With optPBE-vdW, we obtain for hexagonal diyttrium carbide (P6_3/mmc, no. 194) a cell volume V of 139.8 Å³ and a number of formula units Z of 2.
Calculations on fcc aluminum with DFT (PBE) yield a unit-cell volume of 65.74 Å³ and a number of atoms in the cell of 4.
Calculations on orthorhombic Cs2 Ge1 Sb2 (Ibam, no. 72) with r²SCAN+rVV10 yield a unit cell volume of 866.8 Å³, a number of atoms in the cell of 20 and a volume per atom of 43.34 Å³.
Calculations on monoclinic As2 Ga5 N3 (C2, no. 5) with DFT (PBEsol) yield a unit-cell volume (Z = 2) of 301.4 Å³.
With DFT-LDA, we obtain for tetragonal Ag1 Cu1 Sn1 Te4 Zn1 (I-4, no. 82) a conventional cell volume (16 atoms) of 464.9 Å³ and a volume per atom of 29.06 Å³.
Calculations on Ta6Al7 (R-3m) with r2SCAN meta-GGA yield a volume of the unit cell (hexagonal axes) of 626.2 Å³ and a number of atoms in the cell of 39.
With r2SCAN meta-GGA, we obtain for hexagonal As2 Si1 Ti3 Zr3 (P-62m, no. 189) a conventional cell volume of 158.5 Å³, a number of formula units Z of 1 and a volume per atom of 17.61 Å³.
With r2SCAN meta-GGA, we obtain for tetragonal In1 Pd2 Zr2 (P4_2/mnm, no. 136) a cell volume V (20 atoms) of 385.2 Å³ and a volume per atom of 19.26 Å³.
Calculations on tetragonal Be3 Co4 Ti1 (P4/mmm, no. 123) with DFT (PBEsol) yield a unit cell volume of 75.84 Å³, a number of atoms in the cell of 8 and a volume per atom of 9.480 Å³.
Calculations on Sb4Se3SI4 (Pm) with PBE+D3(BJ) yield a unit cell volume (12 atoms) of 363.1 Å³ and a volume per atom of 30.26 Å³.
With PET-MAD-S 1.6 (machine-learned potential), we obtain for tetragonal Nb4 Se4 Ta1 (I4/m, no. 87) a unit cell volume of 340.8 Å³ and a number of formula units Z of 2.
With r2SCAN meta-GGA, we obtain for tetragonal Au1 Ta2 (I4/mcm, no. 140) a cell volume V (12 atoms) of 218.1 Å³ and a volume per atom of 18.18 Å³.
Calculations on orthorhombic B6 In1 N7 (Fmm2, no. 42) with PBE+D3 yield a unit cell volume of 576.2 Å³ and a number of atoms in the cell of 56.
With SevenNet-0 (machine-learned potential), we obtain for orthorhombic Ag4 Al3 (Fmmm, no. 69) a unit cell volume of 474.3 Å³ and a number of formula units Z of 4.
With r2SCAN meta-GGA, we obtain for TaTi5Co2 (P-4m2) a cell volume V (8 atoms) of 118.9 Å³.
With r2SCAN meta-GGA, we obtain for tetragonal ordered GeS0.75Se0.25 (P4/mmm, no. 123) a unit-cell volume of 162.0 Å³ and a number of atoms in the cell of 8.